Calculated properties

When In2Ga2BAs5 [Cm] is calculated with HSE06, the unit-cell volume (20 atoms) is 455.3 Å³. We ran r2SCAN on HfZnSi2 [Pmma] and found that its unit-cell volume (Z = 20) is 1359 Å³. We ran optB86b-vdW on TlH2PO4 (thallium(I) dihydrogen phosphate) [No. 1] and found that its unit-cell volume is 108.1 Å³ and its number of atoms in the cell is 8. When Fe3Au8 [No. 12] is calculated with HSE06, the unit-cell volume (Z = 2) is 367.9 Å³. We ran r2SCAN on Ru6Al5P [No. 71] and found that its unit-cell volume (24 atoms) is 311.8 Å³. When Sn2HfGeP4 [No. 8] is calculated with r2SCAN, the unit-cell volume is 421.0 Å³ and the number of atoms in the cell is 16. When Y2CoMoO6 [No. 148] is calculated with PET-OMat-S (machine-learned potential) (remark: not the ground state; doubtful: it relaxed to a cell whose proportions differ from the given one's by over 8%), the unit-cell volume (hexagonal axes) is 375.3 Å³ and the number of atoms in the cell is 30. We ran PBEsol on Nb4Pd3Pt9 [Cm] and found that its unit-cell volume is 488.3 Å³, its number of atoms in the cell is 32 and its volume per atom is 15.26 Å³. We ran r2SCAN on Ca3Ag4Si3 [No. 63] and found that its unit-cell volume is 863.2 Å³ and its number of formula units Z is 4. We ran r2SCAN on β-Ni3Sb [Fm-3m] and found that its unit-cell volume (Z = 4) is 201.8 Å³. We ran PET-OMat-S (machine-learned potential) on L12 Ni3Fe [Pm-3m] and found that its unit-cell volume is 44.03 Å³ and its number of atoms in the cell is 4. We ran r2SCAN on Y2CuGa8 [No. 123] and found that its unit-cell volume (Z = 1) is 201.7 Å³. We ran HSE06 on NbCoNO [P4/nmm] and found that its unit-cell volume (8 atoms) is 72.65 Å³. We ran PET-OMat-S (machine-learned potential) on K5CuSb2 [No. 166] and found that its unit-cell volume (hexagonal axes) is 883.6 Å³ and its number of atoms in the cell is 24. We ran PET-OMat-S (machine-learned potential) on Cs3GaCl6 [Fm-3m] and found that its unit-cell volume is 1453 Å³, its number of atoms in the cell is 40 and its volume per atom is 36.33 Å³. We ran r2SCAN on TiMoGe4 [C2/m] and found that its unit-cell volume (Z = 2) is 185.7 Å³. We ran r2SCAN on Zr4InC2Sb [No. 187] and found that its unit-cell volume is 145.8 Å³ and its number of atoms in the cell is 8. When HfRh2Cu [No. 123] is calculated with PBEsol, the unit-cell volume (4 atoms) is 57.41 Å³ and the volume per atom is 14.35 Å³. We ran r2SCAN on Ba6La2Al4O15 [No. 13] and found that its unit-cell volume is 895.9 Å³ and its number of atoms in the cell is 54. We ran MS-B86bl on Sr3ZrAl2O9 [P-3m1] and found that its unit-cell volume (Z = 1) is 184.6 Å³. When ZrMoN2 [P4/mmm] is calculated with r2SCAN, the unit-cell volume is 45.00 Å³ and the number of atoms in the cell is 4. When HfTi3V2N6 [No. 25] is calculated with PBEsol, the unit-cell volume is 113.2 Å³, the number of formula units Z is 1 and the volume per atom is 9.430 Å³. When B20 RuGe is calculated with MACE-MPA-0 (machine-learned potential), the unit-cell volume is 117.0 Å³ and the number of formula units Z is 4. When Cd2SeTe [No. 160] is calculated with CHGNet 0.3.0 (machine-learned potential), the unit-cell volume (hexagonal axes) is 1577 Å³ and the number of formula units Z is 12.